HSE06 + spin-orbit coupling predicts that conduction-band electrons in tetragonal BiFS<sub>2</sub>Sr [P4/nmm] has a thermoelectric power (TEP) at 600 K with doping of 1e+18 per cubic centimetre of -530 μV/K, a thermoelectric power (TEP) at 600 K with doping of 1e+19 per cubic centimetre of -345 μV/K, a thermoelectric power (TEP) at 600 K with doping of 1e+20 per cubic centimetre of -149 μV/K and a thermoelectric power (TEP) at 600 K with doping of 1e+21 per cubic centimetre of -34 μV/K. r²SCAN predicts that NiN [F-43m] (remark: doubtful) has a ΔE<sub>f</sub> of 0.4 eV per atom. HSE06 + spin-orbit coupling predicts that tetragonal La<sub>3</sub>N<sub>5</sub>Se<sub>2</sub>Ta<sub>2</sub> [I4/mmm] has a thermopower of the undoped material at 600 K assuming DOS-proportional scattering of -518 μV/K and a thermopower of the undoped material at 900 K assuming DOS-proportional scattering of -395 μV/K. r²SCAN gives amorphous Zr73Si22W5 (remark: a learned potential made the glass) a ρ of 6.546 g cm⁻³, an average coordination number Z of 11.987, a bond length averaged over all bonds of 3.096 Å and a formation energy E<sub>f</sub> of -0.316 eV per atom. r²SCAN gives tetragonal BCuS<sub>2</sub> [P-4m2] an atomic volume of 14 Å3/atom. EAM (force field) predicts that tetragonal Cu<sub>2</sub>Ti<sub>3</sub> [I4/mmm] (at 2 GPa) has a lowest optical-branch frequency at the BZ center (negative for an imaginary mode) of 145.6 1/cm. PET-OMat-S (machine-learned potential) gives K3NaAg2SbBi [P1] a Hill-averaged shear modulus G<sub>H</sub> of 7.06 GPa, a Hill-averaged Young's modulus of 18.48 GPa, an ω<sub>max</sub>(Γ) of the simulation cell of 172.9 1/cm, a total energy with respect to the Pm configuration with 48% unlike-atom pairs of 0.365 meV per atom, a Voigt-Reuss-Hill Poisson ratio ν<sub>VRH</sub> of 0.309 and a polycrystalline longitudinal sound velocity of 2.478 km s⁻¹. r2SCAN with HSE06 band edges gives niobium incorporated on the titanium sublattice in monoclinic Ca<sub>2</sub>O<sub>8</sub>Ti<sub>3</sub> [C2/m] (Wyckoff site 4h, x = 0, y = 0.27, z = 0.5) (remark: further charges may be stable) an E<sub>ZPL</sub> (hole capture, initial charge 0) of 3.62 eV, a d<sub>FC</sub> (hole capture, initial charge state 0) of 0.97 eV, a mean phonon energy E<sub>ph</sub> for capture of a hole by the 0 charge state of 68 meV, a S (Huang–Rhys, lower bound) for h⁺ capture at q = 0 of 14.4, a classical hole capture barrier (q = 0) of 1.79 eV and an emission peak energy for radiative hole capture in charge state 0 of 2.64 eV. r²SCAN gives LiLa4CuO8 [Cmmm] a mean vibrational wavenumber of the Li sublattice of 415 1/cm, a mean vibrational wavenumber of the La sublattice of 133 1/cm, a mean vibrational wavenumber of the Cu sublattice of 309 1/cm and a mean vibrational wavenumber of the O sublattice of 350 1/cm. r²SCAN predicts that orthorhombic PtY<sub>2</sub>Zn<sub>5</sub> [Cmcm] has a DOS at the Fermi level (SOC included) of 0.41 per eV per atom and an E<sub>coh</sub> (SOC) of 3.16 eV per atom. r2SCAN+U+rVV10 gives triclinic BrCl<sub>4</sub>FePb [P-1] a closest Fe–Cl contact distance of 2.18 Å and a closest Pb–Br contact distance of 2.85 Å. r2SCAN+rVV10 gives rhombohedral InNbO<sub>3</sub> [R-3] a mass density of 5.05 g cm⁻³, an energy relative to competing phases of 84 meV per atom and an atomisation energy per atom of 5.88 eV per atom. HSE06+D3(BJ) gives monoclinic Bi<sub>4</sub>CaO<sub>8</sub>Sr [Cm] a ΔE<sub>f</sub> of -1.7 eV per atom. r²SCAN gives orthorhombic Ru<sub>3</sub>Y<sub>3</sub>Zn [Cmcm] a real part of the dielectric constant at a wavelength of 633 nm of -2.0 and an ε<sub>2</sub> at 633 nm of 24. r²SCAN gives cubic BiPtTi<sub>6</sub> [Pm-3] a DOS at the Fermi level (SOC included) of 0.69 per eV per atom. r2SCAN+rVV10 gives orthorhombic Ca<sub>5</sub>Sb<sub>6</sub>Sn<sub>2</sub> [Pbam] a zz component of the Sn electric-field-gradient tensor in its principal axis system of -1.04 ×10²¹ V/m² and an EFG asymmetry (Sn) of 0.76. r²SCAN predicts that hexagonal GeLaZn [P6<sub>3</sub>/mmc] has a mean E<sub>vac</sub> for a set of vacancies of 1.86 eV. r2SCAN+rVV10 gives tetragonal dicesium disulfide [P4<sub>1</sub>2<sub>1</sub>2] an effective mass of holes in the a–b plane of 3.1 mₑ and a hole effective mass along the c axis of 4.3 mₑ. r2SCAN+rVV10 gives tetragonal BCoSr [P4/nmm] a real part of the dielectric constant at a wavelength of 633 nm of -0.01 and an ε<sub>2</sub> at 633 nm of 8.5. r2SCAN+U predicts that Sr2CrOsO6 [R-3] has a one-dimensional rms displacement of Sr atoms at 298 K of 0.079 Å, a one-dimensional rms displacement of Cr atoms at 298 K of 0.053 Å, a one-dimensional rms displacement of Os atoms at 298 K of 0.047 Å and a one-dimensional rms displacement of O atoms at 298 K of 0.088 Å. r2SCAN+rVV10 predicts that monoclinic P<sub>6</sub>Sr<sub>3</sub>UY<sub>2</sub> [C2/m] (calculated at 600 K) has a cubic force at classical thermal amplitudes (% of harmonic) of 23, a % of heat-carrying phonon scattering from 4ph processes of 8 and an off-diagonal contribution to lattice thermal conductivity in percent of 5. r2SCAN with HSE06 band edges predicts that aluminum incorporated on the magnesium sublattice in orthorhombic CdMg<sub>2</sub>S<sub>3</sub> [Fdd2] (8a site, fractional coordinates 0, 0, 0, growth limit where the defect forms most readily) has a defect formation energy at mid-gap of -0.62 eV. HSE06 gives cubic As<sub>3</sub>Ga<sub>2</sub>In<sub>2</sub>P [F-43m] a calculated energy band gap of 0.7 eV. r²SCAN gives tetragonal Ba<sub>2</sub>GaPt<sub>4</sub>Sb<sub>3</sub> [P-4m2] an avg. Bader vol. (Ba) of 24.9 Å^3, an avg. Bader vol. (Pt) of 25.3 Å^3, an avg. Bader vol. (Ga) of 16.4 Å^3 and an avg. Bader vol. (Sb) of 22.5 Å^3. r²SCAN gives hexagonal perovskite Ba<sub>3</sub>DyO<sub>9</sub>Ru<sub>2</sub> a mass density of 6.98 g cm⁻³ and an energy relative to competing phases of -4 meV per atom. r2SCAN + spin-orbit coupling predicts that electrons in BaPdTe [I41md] (remark: The undoped crystal's own electrons and holes change the coefficient by 10 μV/K or more up to 10¹⁸ per cm³ at 600 K and up to 10¹⁹ at 900 K, and the second set's often at heavier doping and lower temperature too. Those values, of which some even have their sign reversed, hang on the gap, and on giving electrons and holes the same relaxation time. r2SCAN usually makes a gap too narrow. HSE06 gives these bands a gap of 1.08 eV) has a thermoelectric power (TEP) at 900 K with doping of 1e+18 per cubic centimetre of 119 μV/K, a thermoelectric power (TEP) at 900 K with doping of 1e+19 per cubic centimetre of -195 μV/K, a thermoelectric power (TEP) at 900 K with doping of 1e+20 per cubic centimetre of -370 μV/K and a thermoelectric power (TEP) at 900 K with doping of 1e+21 per cubic centimetre of -192 μV/K. r²SCAN gives monoclinic BiLaO<sub>4</sub> [C2/c] a C44 of 55.0 GPa, a C55 of 59.8 GPa, a C66 of 48.8 GPa, a C15 of 7.0 GPa, a C25 of -1.9 GPa and a C35 of -22.8 GPa. PBEsol predicts that the (321) face of tetragonal Si<sub>3</sub>Tc<sub>5</sub> [I4/mcm] has a specific surface energy of 2.6 J m-2. r2SCAN+rVV10 shifted to the HSE06 gap gives monoclinic Br<sub>8</sub>Ca<sub>2</sub>NaY [P2/m] a refractive index at 35° from [001] at a wavelength of 589 nm of 1.82, a refractive index at 589 nm for light polarized at 35° to a of 1.83 and a refractive index along the b axis at 589 nm of 1.84. r²SCAN predicts that In3PAsSb [C222] has a lowest optical-branch frequency at the BZ center (negative for an imaginary mode) of 45.65 1/cm, an average lattice thermal conductivity at room temperature of 12.00 W m⁻¹ K⁻¹ and a Tr(κ<sub>L</sub>)/3 at room temperature with zero isotopic mass variance of 12.03 W m⁻¹ K⁻¹. r²SCAN predicts that monoclinic CuPd<sub>3</sub>Zn<sub>6</sub> [P2<sub>1</sub>/m] has an atomic volume of 14 Å3/atom. r2SCAN with HSE06 band edges gives a vacant germanium site in titanite-type CaGe<sub>2</sub>O<sub>5</sub> [C2/c] (4e position (0, 0.69, 0.25), grown under conditions most conducive to this defect) a defect formation energy at mid-gap of 5.67 eV.